compound & symmetry & theory & result \\
\hline
SrCePt₂As₂ & P3̄m1, trigonal & DFT (r2SCAN) & convex hull distance ΔE_hull 0.0 meV/atom; crystal binding energy relative to isolated atoms 5.11 eV per atom; total density of states (TDOS) at E_F 0.77 per eV per atom; bare linear specific-heat coefficient γ_b 10.92 mJ/(mol K²); D_calc 9.37 g cm⁻³; ΔE_f with SOC -1.277 eV per atom \\
HfTcSn & I4/mmm, tetragonal & DFT (r2SCAN) & convex hull distance ΔE_hull 0.0 meV/atom; crystal binding energy relative to isolated atoms 5.70 eV per atom; total density of states (TDOS) at E_F 0.36 per eV per atom; bare linear specific-heat coefficient γ_b 2.55 mJ/(mol K²); D_calc 10.63 g cm⁻³; ΔE_f with SOC -0.408 eV per atom \\
KPaTe2 & R-3m & r2SCAN+rVV10 & convex hull distance ΔE_hull 17 meV/atom; crystal binding energy relative to isolated atoms 4.34 eV per atom; total density of states (TDOS) at E_F 0.39 per eV per atom; bare linear specific-heat coefficient γ_b 3.72 mJ/(mol K²); D_calc 6.19 g cm⁻³; ΔE_f with SOC -1.135 eV per atom \\
Zr₂Ni₃Si₅ & Ibam, orthorhombic & DFT (r2SCAN) & convex hull distance ΔE_hull 52 meV/atom; crystal binding energy relative to isolated atoms 5.56 eV per atom; total density of states (TDOS) at E_F 0.23 per eV per atom; bare linear specific-heat coefficient γ_b 5.5 mJ/(mol K²); D_calc 6.01 g cm⁻³ \\
ScRh2Ge & Cmcm & DFT (r2SCAN) & convex hull distance ΔE_hull 58 meV/atom; crystal binding energy relative to isolated atoms 5.57 eV per atom; total density of states (TDOS) at E_F 0.45 per eV per atom; bare linear specific-heat coefficient γ_b 4.24 mJ/(mol K²); D_calc 8.66 g cm⁻³ \\
Ba₂Pt₁₂Ga₇ & P6̄, hexagonal & DFT (r2SCAN) & convex hull distance ΔE_hull 64 meV/atom; crystal binding energy relative to isolated atoms 5.09 eV per atom; total density of states (TDOS) at E_F 0.40 per eV per atom; bare linear specific-heat coefficient γ_b 19.9 mJ/(mol K²); D_calc 14.01 g cm⁻³; ΔE_f with SOC -0.665 eV per atom \\
HoMnB4 & Pbam & DFT (r2SCAN) & convex hull distance ΔE_hull 0.0 meV/atom; total density of states (TDOS) at E_F 0.29 per eV per atom; bare linear specific-heat coefficient γ_b 4.14 mJ/(mol K²); D_calc 7.62 g cm⁻³; net non-4f magnetic moment 0.00 μB per formula unit \\
TaNb₁₁ & Immm, orthorhombic & DFT (r2SCAN) & convex hull distance ΔE_hull 1 meV/atom; crystal binding energy relative to isolated atoms 6.56 eV per atom; total density of states (TDOS) at E_F 1.34 per eV per atom; bare linear specific-heat coefficient γ_b 37.9 mJ/(mol K²); D_calc 9.23 g cm⁻³; ΔE_f with SOC -0.001 eV per atom \\
MgRh₄Al₃ & P4/mmm, tetragonal & DFT (r2SCAN) & convex hull distance ΔE_hull 0.0 meV/atom; crystal binding energy relative to isolated atoms 5.34 eV per atom; total density of states (TDOS) at E_F 0.18 per eV per atom; bare linear specific-heat coefficient γ_b 3.28 mJ/(mol K²); D_calc 7.97 g cm⁻³ \\
MgMn₄S₈ & F4̄3m, cubic & DFT (r2SCAN) & convex hull distance ΔE_hull 56 meV/atom; crystal binding energy relative to isolated atoms 3.86 eV per atom; total density of states (TDOS) at E_F 0.31 per eV per atom; bare linear specific-heat coefficient γ_b 9.6 mJ/(mol K²); D_calc 3.30 g cm⁻³ \\
Pt₂NiGa & I4/mmm, tetragonal & DFT (r2SCAN) & convex hull distance ΔE_hull 15 meV/atom; crystal binding energy relative to isolated atoms 5.17 eV per atom; total density of states (TDOS) at E_F 0.49 per eV per atom; bare linear specific-heat coefficient γ_b 4.60 mJ/(mol K²); D_calc 15.6 g cm⁻³; ΔE_f with SOC -0.429 eV per atom \\
Ba₄AgI₂Br & P2/m, monoclinic & r2SCAN+rVV10 & convex hull distance ΔE_hull 35 meV/atom; crystal binding energy relative to isolated atoms 3.37 eV per atom; total density of states (TDOS) at E_F 0.51 per eV per atom; bare linear specific-heat coefficient γ_b 9.60 mJ/(mol K²); D_calc 5.07 g cm⁻³; ΔE_f with SOC -1.304 eV per atom \\